With hybrid DFT (HSE06), we obtain for AlCu<sub>3</sub>S<sub>4</sub> (I-42m, No. 121) a lowest zone-center optical phonon frequency (negative if imaginary) of 92.16 cm^-1.
With hybrid DFT (HSE06), we obtain for TiCu3 (Pmmn) (-1.5% uniaxial strain along [100]) a lowest zone-center optical phonon frequency (negative if imaginary) of 107.4 cm^-1.
With MACE-MPA-0 (machine-learned potential), we obtain for paramontroseite VO<sub>2</sub> (Pnma, No. 62) (remark: doubtful: it relaxed to a cell whose proportions differ from the given one's by over 8%) a lowest zone-center optical phonon frequency (negative if imaginary) of 61.00 cm^-1.
With HSE06+D3, we obtain for CO<sub>2</sub> (Pa-3, No. 205) a lowest zone-center optical phonon frequency (negative if imaginary) of 58.57 cm^-1.
With DFT-PBEsol, we obtain for Au<sub>4</sub>Ti (I4/mmm, No. 139) a lowest zone-center optical phonon frequency (negative if imaginary) of -34.61 cm^-1.
Calculations on SnCo<sub>2</sub>Mn (Fm-3m, No. 225) (uniaxial strain ε = -3% along [110]) with DFT (r2SCAN) yield a lowest zone-center optical phonon frequency (negative if imaginary) of 202.8 cm^-1.
With DFT-PBEsol, we obtain for ZrHfGe<sub>2</sub>As<sub>2</sub> (P4mm, No. 99) a lowest zone-center optical phonon frequency (negative if imaginary) of 86.08 cm^-1, a phonon-induced electrical resistivity parallel to the basal plane at 300 K of 13.39 μΩ cm, a phonon-induced electrical resistivity in the c direction at 300 K of 74.38 μΩ cm, an electron-phonon mass enhancement parameter λ of 0.439 and an electronic MFP λ<sub>e</sub> (T = 300 K) of 9.147 nm.
With DFT-PBEsol, we obtain for Zn<sub>3</sub>PI<sub>3</sub> (Pm, No. 6) (uniaxial strain ε = -3.6% along [100]) a lowest zone-center optical phonon frequency (negative if imaginary) of 34.44 cm^-1, an average high-frequency dielectric constant of 6.264 and a static refractive index n(0) averaged over directions of 2.503.